According to PBEsol+DMFT, the (010) surface of HfNb2IrO8 (space group Cmmm) (10.2 Å film) (remark: doubtful: the run may have ended in a false, metastable or unconverged electronic or spin state) has a γ of 13.24 mJ/(mol K²).